DFT results

| compound | space group | theory | result |
|---|---|---|---|
| monoclinic neodymium orthophosphate | - | DFT (r2SCAN) | conventional cell volume (Z = 4) 294.7 Å³ |
| Zn3Ge3P3Sb2As | Cm | DFT (r2SCAN) | conventional cell volume (Z = 2) 557.0 Å³ |
| CuMn2WN4 (copper manganese tungsten nitride) | No. 82 | DFT (r2SCAN) | conventional cell volume 191.5 Å³; number of atoms in the cell 16 |
| La2IrAu intermetallic | No. 26 | DFT (r2SCAN) | conventional cell volume (16 atoms) 415.5 Å³ |